Simulation summary

With DFT (PBEsol), we obtain for rhombohedral Al$_4$C$_3$ (at p = 5 GPa) a conduction-band effective mass of 0.34 mₑ. With r2SCAN meta-GGA, we obtain for hexagonal C6 Sr1 [P6$_3$/mmc] an average volume per atom of 11.4 A^3/atom. Calculations on hexagonal Sr1 Zn5 [P6/mmm] (fixed SrAg$_5$ cell) with DFT (PBEsol) yield a ρ × λ parallel to the c axis of 10.83 10⁻¹⁶ Ω m². With rVV10, we obtain for cubic KTaO$_3$ ([001] axis strained by -4.5%, remaining dimensions unchanged) an elastic strain energy of 41.01 meV atom⁻¹ and a longitudinal stress in uniaxial tension (+) or compression (−) of -24.01 GPa. With r2SCAN meta-GGA, we obtain for monoclinic O3 Si1 Sr1 [Cm] a formation energy from the elements of -3.23 eV/atom. Experimentally, O3 Si1 Sr1 (C2/c) has a formation enthalpy of -1601 kJ/mol, or -3.319 eV/atom (298 K). With optB86b-vdW, we obtain for ScCu2 [I4/mmm] a D(E) averaged from about 0.2 eV below to about 0.2 eV above E$_F$ of 0.389 states/eV per atom and a mean Fermi velocity ⟨v$_F$⟩ of 5.015 10⁵ m/s. With EAM (force field), we obtain for hcp Ag [P63/mmc] (+3% uniaxial strain along [1-100], other dimensions held) (remark: without LO-TO splitting) a highest optical phonon frequency at Γ of 162 cm⁻¹. Calculations on K2CaCdP2 [Ibam] with r2SCAN meta-GGA yield a calculated band gap E$_g$ of 1.52 eV. Calculations on tetragonal Br4 Cs2 I2 Sn1 [I4/mmm] (gap: G0W0, wavelength: 450, thickness: 500) with r²SCAN+rVV10 with independent particles and G0W0's gap, where absorption reaches 1 per μm (remark: 0.47 eV above the gap) yield an absorption onset (α = 1 μm⁻¹) of 3.05 eV. Calculations on rhombohedral Nb1 O6 Ra2 Sc1 [R-3m] with r2SCAN meta-GGA yield an average volume per atom of 15.4 A^3/atom. With Boltzmann equation in PET-MAD, on a structure that the potential relaxed and DFT didn't, we obtain for monoclinic Ac1 Cl2 I1 [P2$_1$/m] (temperature: 300) a relative coherence contribution to the lattice thermal conductivity at 300 K (BTE, machine-learned potential) of 6 %, a MLIP-BTE ratio of four-phonon to total scattering for heat-conducting modes at T = 300 K of 9 % and a cutoff MFP giving half of the total lattice thermal conductivity at 300 K by the BTE with a machine-learned force field of 18.4 nm. With PET-OMAD-S (machine-learned potential), we obtain for tetragonal Al1 As3 In2 [I-4m2] an average volume per atom of 26.3 A^3/atom. With the study of a defect (r²SCAN+rVV10, against HSE06's band edges), we obtain for Te vacancy in CuAlTe2 [I-42d] a formation energy of the defect with the Fermi level at mid-gap, under growth conditions that favour it of 2.60 eV. With r2SCAN meta-GGA, we obtain for orthorhombic Mn2 Sn3 Ti3 [Cmcm] (remark: the magnetic order is undecided) a largest site-resolved magnetic moment of 3.51 Bohr magnetons, a saturation magnetization of 0.00 T, a magnitude of the spin polarization at the Fermi level of 0.0 % and a FM stabilisation energy against the most favourable competing order of -1.9 meV per magnetic atom. With r2SCAN meta-GGA, we obtain for orthorhombic Be1 Cs2 F4 [Pnma] a net magnetization of 0.00 μB per atom. With DFT (PBEsol), we obtain for cubic Ca1 Ga1 Li1 Mg1 [F-43m] a net magnetization of 0.00 μB per atom.